DFT results

When RbMgRu₂O₈ (P3̄, no. 147) is calculated with DFT (r2SCAN), the unit-cell volume (Z = 1) is 199.3 Å³ and the volume per atom is 16.61 Å³. When WMo₃Se₂S₆ (P3m1, no. 156) is calculated with HSE06+D3, the unit-cell volume is 206.3 Å³ and the number of atoms in the cell is 12. We ran r2SCAN+rVV10 on Ra2PdO3 (Immm) and found that its unit-cell volume (12 atoms) is 223.0 Å³ and its volume per atom is 18.58 Å³. When gold (C2/m, no. 12) is calculated with DFT-PBE, the unit-cell volume is 36.24 Å³ and the number of atoms in the cell is 2. When hexagonal WC (P-6m2) is calculated with PBE+SOC, the unit-cell volume is 21.15 Å³ and the number of atoms in the cell is 2. When ZrSn₃Si₄S₂O₁₄ (Pm, no. 6) is calculated with DFT (LDA), the unit-cell volume is 296.1 Å³ and the number of formula units Z is 1. When Na₃Fe₄O₈ (C2/m, no. 12) is calculated with r2SCAN+U, the unit-cell volume is 336.3 Å³ and the number of formula units Z is 2. When Zr₃Al₃C₅ (P6₃/mmc, no. 194) is calculated with DFT-PBEsol, the unit-cell volume (22 atoms) is 264.6 Å³. When InGaTe₂ (I4/mcm, no. 140) is calculated with DFT (r2SCAN), the unit-cell volume is 490.7 Å³, the number of formula units Z is 4 and the volume per atom is 30.67 Å³. We ran SevenNet-l3i5 (machine-learned potential) on Ti₆IrPd (P6̄m2, no. 187) and found that its unit-cell volume (Z = 1) is 130.5 Å³ and its volume per atom is 16.32 Å³. When Mg₂HgZnS₄ (R3m, no. 160) is calculated with DFT (r2SCAN), the unit-cell volume (hexagonal axes) is 543.2 Å³ and the number of atoms in the cell is 24. When Cu₄CdZnGe₂O₈ (P2/c, no. 13) is calculated with DFT (r2SCAN), the unit-cell volume is 373.4 Å³ and the number of formula units Z is 2. When IrPt (R3̄m, no. 166) is calculated with PET-OMAD-S (machine-learned potential), the unit-cell volume (hexagonal axes) is 87.14 Å³ and the number of formula units Z is 3. We ran DFT (r2SCAN) on beta-potassium borohydride and found that its unit-cell volume is 143.5 Å³ and its number of atoms in the cell is 12. We ran hybrid DFT (HSE06) on Ta₅Bi (Cmmm, no. 65) and found that its unit-cell volume (12 atoms) is 226.2 Å³. We ran hybrid DFT (HSE06) on Sc₂GeTe (R3̄m, no. 166) and found that its unit-cell volume (hexagonal axes, Z = 3) is 279.4 Å³. When CeB6 (Pm-3m) is calculated with HSE06+D3, the unit-cell volume (Z = 1) is 68.32 Å³ and the volume per atom is 9.760 Å³. We ran PET-MAD-S 1.6 (machine-learned potential) on Ga₃AlAs₃P (R3m, no. 160) and found that its unit-cell volume (hexagonal axes) is 532.6 Å³ and its number of formula units Z is 3. When wurtzite gallium arsenide (P6₃mc, no. 186) is calculated with DFT-PBE, the unit-cell volume (4 atoms) is 95.92 Å³. We ran DFT (LDA) on GeHf2N4 (P21/m) and found that its unit-cell volume is 198.7 Å³ and its number of formula units Z is 2. When zircon-type scandium arsenate is calculated with DFT-PBEsol, the unit-cell volume is 278.5 Å³ and the number of atoms in the cell is 24. We ran MACE-MPA-0 (machine-learned potential) on InGeS (P4/nmm, no. 129) and found that its unit-cell volume is 126.7 Å³ and its number of formula units Z is 2. When La₂Pd₄Pt₂Ga (C2/m, no. 12) is calculated with DFT (r2SCAN), the unit-cell volume is 343.3 Å³ and the number of atoms in the cell is 18. We ran DFT-PBE on YCr₃Ga₂ (P6/mmm, no. 191) and found that its unit-cell volume (18 atoms) is 304.6 Å³ and its volume per atom is 16.92 Å³. We ran DFT-PBE on Cd₂SeTe (R3m, no. 160) and found that its unit-cell volume (hexagonal axes, 12 atoms) is 401.1 Å³. We ran PET-OMAD-S (machine-learned potential) on K4Br3Cl (Pm-3m) and found that its unit-cell volume (8 atoms) is 272.3 Å³. We ran DFT (r2SCAN) on ThCI (C2/m, no. 12) and found that its unit-cell volume (Z = 4) is 334.4 Å³ and its volume per atom is 27.87 Å³. When CoSbO4 (I-4m2) is calculated with MACE-MPA-0 (machine-learned potential), the unit-cell volume (Z = 2) is 151.5 Å³ and the volume per atom is 12.62 Å³. When PtAuZn₂Ge₂ (R3̄m, no. 166) is calculated with DFT-PBE, the unit-cell volume (hexagonal axes) is 337.0 Å³ and the number of atoms in the cell is 18. We ran DFT (r2SCAN) on Rb₄B₉S₉ (P1̄, no. 2) and found that its unit-cell volume (44 atoms) is 995.3 Å³. When Cs5CoSeO2 (P4/mmm) is calculated with MS1, the unit-cell volume (9 atoms) is 337.9 Å³ and the volume per atom is 37.54 Å³. We ran DFT-PBEsol on Sc₄Ni₂ZnGa (R3̄m, no. 166) and found that its unit-cell volume (hexagonal axes, Z = 3) is 399.9 Å³ and its volume per atom is 16.66 Å³.